orthorhombic Ti2AlSiGe (Imm2, no. 44) by HSE06 → unit cell volume 153.0 Å³, number of atoms in the cell 10, volume per atom 15.30 Å³
cubic PbVO3 by GGA-PBEsol (remark: doubtful) → cell volume 57.00 Å³, number of formula units Z 1
L10 CuAu (P4/mmm, no. 123) by r2SCAN+rVV10 → unit cell volume 28.60 Å³, number of formula units Z 1
rhombohedral Ag3Ni3CrO8 (R-3m, no. 166) by PBE+U → unit cell volume (hexagonal axes, 45 atoms) 567.9 Å³
2H-gallium(II) sulfide by r2SCAN+D4 → volume of the conventional unit cell 171.8 Å³, number of formula units Z 4
rhombohedral CdHg3S4 (R3m, no. 160) by GAM → unit cell volume (hexagonal axes) 667.6 Å³, number of formula units Z 3
tetragonal CaCrN2 (I-42d, no. 122) by r²SCAN → conventional cell volume 209.1 Å³, number of atoms in the cell 16
dolerophanite (Cu2SO5) by PET-OMat-S (machine-learned potential) → volume of the conventional unit cell 399.1 Å³, number of atoms in the cell 32
cubic CdIn2S4 (cadmium indium sulfide) (Fd-3m, no. 227) by GGA-PBE → conventional cell volume 1359 Å³, number of atoms in the cell 56
orthorhombic NiCr2PtO6 (Cmmm, no. 65) by PBE+U → unit cell volume 221.4 Å³, number of formula units Z 2, volume per atom 11.07 Å³
LaCdPTe (R-3m) by vdW-DF → cell volume V (hexagonal axes, 24 atoms) 790.9 Å³, volume per atom 32.96 Å³
orthorhombic Hf3CSb (Cmcm, no. 63) by GGA-PBEsol → volume of the conventional unit cell 351.7 Å³, number of atoms in the cell 20
HgCN2 (C2/m) by r²SCAN → volume of the unit cell 113.6 Å³, number of formula units Z 2
monoclinic TlPb2Cl5 (P2_1/c, no. 14) by r2SCAN+rVV10 → volume of the unit cell 867.8 Å³, number of atoms in the cell 32, volume per atom 27.12 Å³
rhombohedral Ca3Hg4Po (R-3m, no. 166) by GGA-PBEsol → unit cell volume (hexagonal axes, 48 atoms) 1307 Å³
orthorhombic ZnSiN2 (Pna21) by GGA-PBE → unit cell volume (16 atoms) 168.8 Å³
tetragonal LiAl2 (I4/mmm, no. 139) by GGA-PBE → unit cell volume (Z = 2) 100.3 Å³, volume per atom 16.72 Å³
monoclinic TiAuZnAl (P2/m, no. 10) by r2SCAN+D3(BJ)-ATM → unit-cell volume 61.70 Å³, number of atoms in the cell 4
hexagonal Y5Si3Ge (P6_3/mcm, no. 193) by GGA-PBE → unit cell volume (18 atoms) 421.7 Å³, volume per atom 23.43 Å³
trigonal Zr2InS3 (P-3m1, no. 164) by GGA-PBE → unit-cell volume 132.9 Å³, number of formula units Z 1, volume per atom 22.15 Å³
orthorhombic GaSCl (Pbca, no. 61) by HSE06 → volume of the unit cell (Z = 8) 684.0 Å³
trigonal SnWMoS6 (P3m1, no. 156) by r2SCAN+rVV10 → conventional cell volume 176.4 Å³, number of atoms in the cell 9, volume per atom 19.60 Å³
Zn7Se4S2Te (Cm) by Stillinger-Weber (force field) → cell volume V 639.8 Å³, number of atoms in the cell 28
rhombohedral NaSe (sodium diselenide) (R3m, no. 160) by BLYP → unit-cell volume (hexagonal axes, 12 atoms) 336.5 Å³
orthorhombic Sn2Si (Imma, no. 74) by PET-MAD-S 1.6 (machine-learned potential) → cell volume V (12 atoms) 356.4 Å³
trigonal GeC (germanium carbide) (P3m1, no. 156) by r2SCAN+rVV10 → volume of the unit cell (Z = 3) 76.17 Å³, volume per atom 12.69 Å³
zinc blende ZnS (F-43m) by LDA → conventional cell volume 149.3 Å³, number of atoms in the cell 8
orthorhombic Sn2BAs (Cmcm, no. 63) by r2SCAN+SOC → cell volume 330.3 Å³, number of formula units Z 4
rhombohedral C5Si9 (R3m, no. 160) by PET-OMAD-S (machine-learned potential) → unit cell volume (hexagonal axes) 515.3 Å³, number of atoms in the cell 42
Sr2NiAl2Ga (P-6m2) by r²SCAN → volume of the conventional unit cell (Z = 1) 151.8 Å³
hexagonal ZrRh6Si4 (P-6m2, no. 187) by r²SCAN → cell volume 154.7 Å³, number of formula units Z 1
V4W (I4/m) by GGA-PBEsol → unit cell volume 134.9 Å³, number of formula units Z 2